Calculated properties

According to PET-OMat-S (machine-learned potential), Ga3AlP2Sb2 in Cm has a volume of the unit cell of 403.5 Å³ and a number of formula units Z of 2.
At the DFT-HSE06 level, Ag2CdGeS2Te2 in C2 shows a volume of the unit cell (16 atoms) of 438.2 Å³.
At the r2SCANh level, BaTaNbO6 in Pc shows a volume of the unit cell of 248.2 Å³ and a number of formula units Z of 2.
According to DFT-PBEsol, CaC2N2S2 in C2/c has a volume of the unit cell of 467.8 Å³ and a number of atoms in the cell of 28.
At the DFT-r2SCAN level, AuAlTe2 in R-3m shows a volume of the unit cell (hexagonal axes) of 290.6 Å³ and a number of atoms in the cell of 12.
At the DFT-r2SCAN level, cubic Mn2RuGa shows a volume of the unit cell of 221.9 Å³ and a number of formula units Z of 4.
According to DFT-r2SCAN, Y2NiZnSi2 in P-6m2 has a volume of the unit cell of 113.8 Å³ and a number of formula units Z of 1.
According to MACE-MPA-0 (machine-learned potential), Sn3Ga in Pm-3m has a volume of the unit cell of 102.6 Å³, a number of formula units Z of 1 and a volume per atom of 25.64 Å³.
At the r2SCAN+U level, Ti22Ta2O49 in Pmm2 shows a volume of the unit cell (Z = 1) of 831.5 Å³ and a volume per atom of 11.39 Å³.
At the DFT-PBEsol level, Ba2SrRe2O8 in R-3m (remark: not the ground state) shows a volume of the unit cell (hexagonal axes, Z = 3) of 634.4 Å³.
At the DFT (LDA) level, YSc3InN5 in Cm shows a volume of the unit cell (Z = 2) of 236.6 Å³.
At the PET-OMat-S (machine-learned potential) level, MgSe2 in C2/m shows a volume of the unit cell (6 atoms) of 151.0 Å³.
According to DFT-r2SCAN, Mg4NiCu in P6_222 has a volume of the unit cell of 309.6 Å³ and a number of formula units Z of 3.
According to r2SCANh, LaHSe in P-6m2 has a volume of the unit cell of 59.82 Å³ and a number of formula units Z of 1.
At the DFT-r2SCAN level, ZrNbCo2H6 in Amm2 shows a volume of the unit cell (20 atoms) of 150.2 Å³.
At the DFT-r2SCAN level, PdHf2O5 in P212121 shows a volume of the unit cell (32 atoms) of 454.4 Å³.
At the DFT-HSE06 level, Na2C2O4 in P-1 shows a volume of the unit cell of 98.24 Å³, a number of formula units Z of 1 and a volume per atom of 12.28 Å³.
According to DFT-PBEsol, Sr2AuAsO6 in C2/m has a volume of the unit cell of 265.5 Å³ and a number of atoms in the cell of 20.
At the r2SCAN+U level, BiCr(SeO3)3 in P2_12_12_1 shows a volume of the unit cell (Z = 4) of 833.8 Å³ and a volume per atom of 14.89 Å³.
According to r2SCAN+rVV10, CsCuUSe3 in Cmcm has a volume of the unit cell (Z = 4) of 694.3 Å³ and a volume per atom of 28.93 Å³.
At the DFT-HSE06 level, YLuNb2O8 in I-4 shows a volume of the unit cell (24 atoms) of 291.4 Å³.
According to MS-B86bl, chalcopyrite MgSiAs2 in I-42d has a volume of the unit cell (16 atoms) of 382.8 Å³ and a volume per atom of 23.93 Å³.
According to DFT-PBEsol, InGaAl2N4 in R3m has a volume of the unit cell (hexagonal axes) of 285.4 Å³ and a number of formula units Z of 3.
According to DFT-PBE, InBN2 in R3m has a volume of the unit cell (hexagonal axes, 12 atoms) of 129.2 Å³ and a volume per atom of 10.77 Å³.
According to r2SCAN+D4, CdI in P-3m1 has a volume of the unit cell (4 atoms) of 151.7 Å³.
According to DFT-r2SCAN, rock salt PbTe has a volume of the unit cell (8 atoms) of 279.0 Å³.
At the DFT-r2SCAN level, Ba3PbHf2O9 in P4/mmm shows a volume of the unit cell (Z = 1) of 224.1 Å³ and a volume per atom of 14.94 Å³.
According to DFT-PBEsol, HfCuGa2 in Cmcm has a volume of the unit cell (16 atoms) of 246.6 Å³.
According to r2SCANh, La4Ti5Si4O22 in C2/m has a volume of the unit cell of 847.0 Å³ and a number of formula units Z of 2.
At the TPSS level, marcasite-type FeSe2 (remark: doubtful) shows a volume of the unit cell (6 atoms) of 99.34 Å³.
According to CHGNet 0.3.0 (machine-learned potential), Ti5CN4 in I4/m has a volume of the unit cell of 193.9 Å³ and a number of atoms in the cell of 20.
At the DFT-PBEsol level, Nb2VAu in P4/mmm shows a volume of the unit cell of 65.31 Å³ and a number of atoms in the cell of 4.